DFT results

| Compound | Symmetry | Case | Functional | Remark | Result |
|---|---|---|---|---|---|
| hafnium oxide | No. 29 | Si–O defect pair (Si_Hf–O_i) | HSE06 | - | complex binding energy (Si_Hf⁺¹ + O_i⁰ → (Si_Hf-O_i)⁺¹, positive means attraction) 1.20 eV; complex binding energy (Si_Hf⁰ + O_i⁰ → (Si_Hf-O_i)⁰, positive means attraction) 0.97 eV; complex binding energy (Si_Hf⁰ + O_i⁻² → (Si_Hf-O_i)⁻², positive means attraction) 1.03 eV |
| IGZO | No. 10 | Al–vacancy defect pair (Al_Ga–V_Ga), modeled as an ordered alloy | HSE06 | the host may rearrange around Al_Ga–v_Ga(0); Al_Ga–v_Ga can rearrange into a lower defect; the host may rearrange around v_Ga(0); v_Ga can rearrange into a lower defect | complex binding energy (p-type limit, EF = Ev, positive means attraction) 0.04 eV; complex binding energy (EF = Ev + Eg/2, positive means attraction) 0.04 eV; complex binding energy (neutral defects, positive means attraction) 0.04 eV |
| MgO | Fm-3m | Na on Mg's site next to a vacancy of Mg | PBE0 | - | complex binding energy (Na_Mg⁰ + V_Mg⁺¹ → (Na_Mg-V_Mg)⁺¹, positive means attraction) 0.79 eV; complex binding energy (Na_Mg⁻¹ + V_Mg⁺¹ → (Na_Mg-V_Mg)⁰, positive means attraction) 0.76 eV; complex binding energy (Na_Mg⁻¹ + V_Mg⁰ → (Na_Mg-V_Mg)⁻¹, positive means attraction) 0.43 eV; complex binding energy (Na_Mg⁻¹ + V_Mg⁻¹ → (Na_Mg-V_Mg)⁻², positive means attraction) -0.18 eV; complex binding energy (Na_Mg⁻¹ + V_Mg⁻² → (Na_Mg-V_Mg)⁻³, positive means attraction) -0.88 eV |
| CuAu-I ordered In0.5Ga0.5As | No. 115 | Zn–Zn defect pair (Zn_Ga–Zn_Ga), modeled as an ordered alloy | HSE06 | - | complex binding energy (Zn_Ga⁻¹ + Zn_Ga⁻¹ → (Zn_Ga-Zn_Ga)⁻², positive means attraction) -0.29 eV |
| diamond cubic silicon | - | Sn–vacancy defect pair (Sn_Si–V_Si) | r2SCAN | - | complex binding energy (Sn_Si⁰ + V_Si⁺¹ → (Sn_Si-V_Si)⁺¹, positive means attraction) 1.36 eV; complex binding energy (Sn_Si⁰ + V_Si⁰ → (Sn_Si-V_Si)⁰, positive means attraction) 1.31 eV; complex binding energy (Sn_Si⁰ + V_Si⁻¹ → (Sn_Si-V_Si)⁻¹, positive means attraction) 1.29 eV |
| cubic scandium oxide | - | N–H defect pair (N_O–H_i) | r2SCAN | - | complex binding energy (N_O⁺² + H_i⁺¹ → (N_O-H_i)⁺³, positive means attraction) -0.30 eV; complex binding energy (N_O⁻¹ + H_i⁺¹ → (N_O-H_i)⁰, positive means attraction) 1.53 eV; complex binding energy (N_O⁻¹ + H_i⁻¹ → (N_O-H_i)⁻², positive means attraction) -0.18 eV |
| α-quartz SiO2 | P3221 | C on Si's site next to a vacancy of O | r2SCAN | C_Si–v_O(+2) may not be converged | complex binding energy (C_Si⁰ + V_O⁺² → (C_Si-V_O)⁺², positive means attraction) 3.32 eV |
| hexagonal lanthanum oxide | - | Zr–vacancy defect pair (Zr_La–V_La) | HSE06 | the host may rearrange around Zr_La–v_La(+1); the host may rearrange around v_La(0) | complex binding energy (Zr_La⁺¹ + V_La⁰ → (Zr_La-V_La)⁺¹, positive means attraction) 0.64 eV |
| hafnium silicate | No. 141 | Si–vacancy defect pair (Si_Hf–V_Hf) | r2SCAN | the host may rearrange around Si_Hf–v_Hf(+3); the host may rearrange around v_Hf(+2) | complex binding energy (Si_Hf⁺¹ + V_Hf⁺² → (Si_Hf-V_Hf)⁺³, positive means attraction) 1.92 eV |
| alpha-Al2O3 | R-3c | F on O's site next to Zr on Al's site | HSE06 | - | complex binding energy (p-type limit, EF = Ev, positive means attraction) -0.50 eV; complex binding energy (EF = Ev + Eg/2, positive means attraction) -0.50 eV; complex binding energy (neutral defects, positive means attraction) 1.75 eV |
| β-silicon nitride | - | Al–B defect pair (Al_Si–B_Si) | PBE0 | - | complex binding energy (Al_Si⁰ + B_Si⁰ → (Al_Si-B_Si)⁰, positive means attraction) 0.85 eV; complex binding energy (Al_Si⁻¹ + B_Si⁰ → (Al_Si-B_Si)⁻¹, positive means attraction) 0.39 eV; complex binding energy (Al_Si⁻¹ + B_Si⁻¹ → (Al_Si-B_Si)⁻², positive means attraction) -0.56 eV |
| boron nitride | No. 216 | Mg–vacancy defect pair (Mg_B–V_B) | PBE0 | Mg_B–v_B(0) can rearrange into a lower defect; Mg_B–v_B can rearrange into a lower defect | complex binding energy (Mg_B⁰ + V_B⁰ → (Mg_B-V_B)⁰, positive means attraction) 1.31 eV |
| 4H-silicon carbide | - | S–vacancy defect pair (S_C–V_C) | HSE06 | S_C–v_C(+4) may not be converged | complex binding energy (p-type limit, EF = Ev, positive means attraction) -1.34 eV |
| zinc-blende cadmium telluride | - | Ga–Ga defect pair (Ga_Cd–Ga_Cd) | HSE06 | - | complex binding energy (Ga_Cd⁺¹ + Ga_Cd⁺¹ → (Ga_Cd-Ga_Cd)⁺², positive means attraction) -0.33 eV; complex binding energy (Ga_Cd⁺¹ + Ga_Cd⁺¹ + 2 e⁻ → (Ga_Cd-Ga_Cd)⁰, positive means attraction) 0.03 eV |
| cubic yttrium oxide | - | Ge–Ge defect pair (Ge_Y–Ge_Y) | PBE0 | - | complex binding energy (Ge_Y⁺¹ + Ge_Y⁺¹ → (Ge_Y-Ge_Y)⁺², positive means attraction) 0.42 eV; complex binding energy (Ge_Y⁻¹ + Ge_Y⁺¹ → (Ge_Y-Ge_Y)⁰, positive means attraction) 1.07 eV; complex binding energy (Ge_Y⁻¹ + Ge_Y⁻¹ → (Ge_Y-Ge_Y)⁻², positive means attraction) 0.13 eV |
| carbon | No. 227 | Al–C defect pair (Al_C–C_i) | HSE06 | - | complex binding energy (EF = Ev + Eg/2, positive means attraction) 1.46 eV; complex binding energy (neutral defects, positive means attraction) 3.08 eV |
| monoclinic zirconia | - | Cl–Ga defect pair (Cl_O–Ga_Zr) | PBE0 | the host may rearrange around Cl_O–Ga_Zr(+4); the host may rearrange around Cl_O(+3); the host may rearrange around Ga_Zr(+1) | complex binding energy (Cl_O⁺³ + Ga_Zr⁺¹ → (Cl_O-Ga_Zr)⁺⁴, positive means attraction) 2.20 eV |
| beta-Ga2O3 | C2/m | Be on Ga's site next to interstitial H | HSE06 | - | complex binding energy (Fermi level at the host's own trapped hole's level, positive means attraction) 0.01 eV; complex binding energy (EF = Ev + Eg/2, positive means attraction) 0.97 eV; complex binding energy (n-type limit, EF = Ec, positive means attraction) 0.97 eV; complex binding energy (neutral defects, positive means attraction) 3.95 eV |
| wurtzite GaN | P63mc | P on N's site next to interstitial Be | HSE06 | the host may rearrange around P_N–Be_i(0) | complex binding energy (n-type limit, EF = Ec, positive means attraction) 0.32 eV; complex binding energy (neutral defects, positive means attraction) 0.32 eV |
| wurtzite aluminum nitride | - | S–Y defect pair (S_N–Y_Al) | PBE0 | - | complex binding energy (S_N⁺¹ + Y_Al⁰ → (S_N-Y_Al)⁺¹, positive means attraction) -0.31 eV; complex binding energy (S_N⁰ + Y_Al⁰ → (S_N-Y_Al)⁰, positive means attraction) -0.08 eV |
| zinc-blende GaAs | F-43m | In on Ga's site next to N on As's site | HSE06 | - | complex binding energy (p-type limit, EF = Ev, positive means attraction) 0.27 eV; complex binding energy (EF = Ev + Eg/2, positive means attraction) 0.27 eV; complex binding energy (n-type limit, EF = Ec, positive means attraction) 0.27 eV; complex binding energy (neutral defects, positive means attraction) 0.27 eV |
| zinc-blende Si0.5Ge0.5 | No. 216 | As–O defect pair (As_Si–O_i), modeled as an ordered alloy | r2SCAN | As_Si–O_i(+1) can rearrange into a lower defect | complex binding energy (As_Si⁺¹ + O_i⁰ → (As_Si-O_i)⁺¹, positive means attraction) 0.10 eV |
| bixbyite indium oxide | No. 206 | Mo–vacancy defect pair (Mo_In–V_In) | HSE06 | - | complex binding energy (Mo_In⁺¹ + V_In⁻¹ → (Mo_In-V_In)⁰, positive means attraction) 3.66 eV |
| tungstenite (tungsten disulfide) | No. 194 | Cl–vacancy defect pair (Cl_S–V_S) | r2SCAN | - | complex binding energy (Cl_S⁺¹ + V_S⁰ → (Cl_S-V_S)⁺¹, positive means attraction) 0.06 eV; complex binding energy (Cl_S⁺¹ + V_S⁻¹ → (Cl_S-V_S)⁰, positive means attraction) 0.62 eV; complex binding energy (Cl_S⁰ + V_S⁻¹ → (Cl_S-V_S)⁻¹, positive means attraction) 0.54 eV |
| diamond-cubic germanium | - | As–Ga defect pair (As_Ge–Ga_Ge) | HSE06 | - | complex binding energy (As_Ge⁺¹ + Ga_Ge⁻¹ → (As_Ge-Ga_Ge)⁰, positive means attraction) 0.53 eV |
| wurtzite zinc oxide | No. 186 | Cl–In defect pair (Cl_O–In_Zn) | r2SCAN | - | complex binding energy (Cl_O⁺¹ + In_Zn⁺¹ → (Cl_O-In_Zn)⁺², positive means attraction) -0.74 eV |
| rutile titanium dioxide | - | F–Nb defect pair (F_O–Nb_Ti) | r2SCAN | sensitive to the host's soft mode | complex binding energy (F_O⁺¹ + Nb_Ti⁺¹ → (F_O-Nb_Ti)⁺², positive means attraction) -0.15 eV |
| rutile tin dioxide | No. 136 | F–vacancy defect pair (F_O–V_Sn) | HSE06 | the host may rearrange around F_O–v_Sn(+1); F_O–v_Sn can rearrange into a lower defect; v_Sn(0) can rearrange into a lower defect; the host may rearrange around v_Sn(0); v_Sn can rearrange into a lower defect | complex binding energy (F_O⁺¹ + V_Sn⁰ → (F_O-V_Sn)⁺¹, positive means attraction) 1.48 eV |
| zinc-blende gallium phosphide | - | Si–Zn defect pair (Si_Ga–Zn_Ga) | HSE06 | - | complex binding energy (Si_Ga⁺¹ + Zn_Ga⁻¹ → (Si_Ga-Zn_Ga)⁰, positive means attraction) 0.37 eV |
| zirconium silicate | No. 141 | F–N defect pair (F_O–N_O) | r2SCAN | F_O–N_O(+5) may not be converged; the host may rearrange around F_O–N_O(+5); the host may rearrange around N_O(+4) | complex binding energy (F_O⁺¹ + N_O⁺⁴ → (F_O-N_O)⁺⁵, positive means attraction) -0.82 eV |
| 2H-molybdenum disulfide | No. 194 | Ta–H defect pair (Ta_Mo–H_i) | HSE06 | - | complex binding energy (neutral defects, positive means attraction) 1.47 eV |
| ordered Hf0.5Zr0.5O2 | No. 7 | Ga–La defect pair (Ga_Hf–La_Zr), modeled as an ordered alloy | r2SCAN | some electrons of Ga_Hf–La_Zr(-4) may be the host's own; the host may rearrange around Ga_Hf–La_Zr(-4); some electrons of Ga_Hf(-3) may be the host's own; the host may rearrange around Ga_Hf(-3) | complex binding energy (Ga_Hf⁻³ + La_Zr⁻¹ → (Ga_Hf-La_Zr)⁻⁴, positive means attraction) -0.20 eV |